crystal; symmetry; method; remark; result
neodymium rhodium boride (NdRh3B2); P6/mmm; r2SCAN+rVV10; 4f moments left out; total spin moment 0.00 μB per formula unit
hafnium zirconium molybdenum oxide (HfZrMoO6); P1; HSE06; another spin order may be lower; magnetic moment 2.00 μB/formula unit
neodymium nickel germanide (NdNiGe3); Cmmm; r2SCAN+rVV10; 4f moments left out; magnetic moment 0.00 μB per formula unit
yttrium chromium boride (YCrB4); Pbam; PBEsol; -; total spin moment 0.00 μB per formula unit
Y4MnGa12 intermetallic; Im-3m; r2SCAN; the magnetic order is undecided; net magnetic moment 2.46 μB per formula unit
CoCu2 intermetallic; Fm-3m; PBEsol; another spin order may be lower; net magnetic moment 1.68 μB per formula unit
Ti2Mg intermetallic; P63/mmc; LDA; -; total magnetic moment 0.00 μB per formula unit
PrAgPb; P63mc; sX-LDA; not the ground state; magnetic moment per formula unit 2.05 μB
nickel platinum phosphide (NiPtP4); P2/m; r2SCAN+rVV10; -; net magnetic moment 0.00 μB/formula unit
ClO4RbSZn; P21/c; r2SCAN; -; magnetic moment per formula unit 0.00 μB
strontium copper zinc fluoride (SrCuZnF7); P21/c; r2SCAN; -; net magnetic moment 0.00 μB/formula unit
thorium germanide (ThGe2); I41/amd; r2SCAN; -; total magnetic moment 0.00 μB per formula unit
PtSnSe3; Pnma; r2SCAN+rVV10; -; total spin moment 0.00 μB per formula unit
lanthanum aluminum silicide (LaAlSi); P-6m2; r2SCAN; -; total spin moment 0.00 μB per formula unit
strontium cobalt fluoride (SrCoF6); R-3m; mBEEF; other calculations of this phase find no net moment; magnetic moment per formula unit 5.00 μB
Na6BeO4; P63mc; r2SCAN+rVV10; -; total magnetic moment 0.00 μB per formula unit
ScCd3 intermetallic; Pm-3m; r2SCAN; -; net moment 0.00 μB/formula unit
tantalum nickel boride (Ta12Ni11B10); P-6m2; revTPSS; -; magnetic moment per formula unit 0.00 μB
CuF7OSn; Pc; r2SCAN+rVV10; -; magnetic moment 0.00 μB per formula unit
thallium aluminum antimonide (TlAlSb2); I-42d; HSE06+D3; -; net magnetic moment 0.00 μB per formula unit
barium magnesium iron fluoride (BaMgFeF7); P21/c; r2SCAN+U; -; magnetic moment 0.00 μB per formula unit
scandium aluminum chromium nitride (Sc3AlCrN5); P2/c; r2SCAN; -; magnetic moment 0.00 μB per formula unit
Ag7Al16Cu8GaS32; Cm; r2SCANh; -; total magnetic moment per formula unit 0.00 μB
hafnium nickel silicide (Hf2NiSi2); C2/m; r2SCAN; -; magnetic moment 0.00 μB per formula unit